praseodymium oxysulfide (Pr₂O₂S) (P-3m1, no. 164) was studied in r2SCAN, where its 50 K vibrational entropy equals 9.0 J/(mol K), its 100 K vibrational entropy equals 34.5 J/(mol K), its 200 K vibrational entropy equals 86.0 J/(mol K), its 298 K vibrational entropy equals 126.5 J/(mol K), its 600 K vibrational entropy equals 207.0 J/(mol K) and its 1000 K vibrational entropy equals 269.5 J/(mol K).
Within r2SCAN, SnGa₄Pd₃La₂ (P-4m2, no. 115) is found to have an energy above the convex hull of 37 meV/atom, a cohesive energy per atom of 4.29 eV/atom, a Fermi-level density of states of 0.52 per eV per atom, an unenhanced Sommerfeld coefficient γ of 12.4 mJ/(mol K²), a density ρ of 8.08 g cm⁻³ and a formation energy per atom including spin-orbit coupling of -0.809 eV/atom.